Calculations on substitutional Zn on the Pd site (ZnPd) in B20 PdAl (substituted fraction x = 1/16) with r²SCAN yield a length of lattice vector a of 4.869 angstrom, a doped-site bond distance d_avg, averaged over the 13 nearest neighbours of 2.801 angstrom and a relative change in volume per atom of 0.278 %.
With r²SCAN, we obtain for Nb8Fe (Fmmm) (under an applied pressure of 8 GPa) a length of lattice vector a of 4.502 angstrom, a b-axis lattice constant of 9.659 angstrom, a c of 13.59 angstrom, a calculated density of 8.984 g cm⁻³, an average nearest-neighbor distance of 2.710 angstrom and a minimum distance from Fe to its nearest neighbors of 2.714 angstrom.